Computed values

DFT-PBEsol gives BAl2PSb2 [No. 44] a ΔE_f of 0.09 eV/atom. WC predicts that Sr3PbSe4 [No. 123] (-1% biaxial strain parallel to (001)) has a calculated band gap of 1.18 eV. DFT-HSE06 gives Cd2In2O5 [No. 160] a calculated direct gap E_g,dir of 1.604 eV and a hole conductivity effective mass (directional harmonic mean) of 1.911 m_0. PET-MAD-S 1.6 (machine-learned potential) predicts that In6PSb4As [C2] has a bulk modulus B of 48 GPa. PET-MAD-S 1.6 (machine-learned potential) predicts that YAuLi [No. 8] has a highest Γ-point phonon frequency of the simulation cell of 405.0 cm⁻¹. DFT-r2SCAN gives a V_{Mg}^0 center in MgSeO3 [No. 62] (under magnesium-rich conditions) a formation energy of the unrelaxed defect of 9.79 eV and a change in total magnetic moment of 2 μ_B. r2SCAN+rVV10 gives C10H16BrN3 [No. 9] a calculated band gap of 4.78 eV. r2SCAN+rVV10 gives InHfPSe6 [No. 14] a crystal density of 5.27 g/cm^3, a ΔE vs. competing phases of 192 meV/atom and a cohesive energy per atom of 3.80 eV/atom.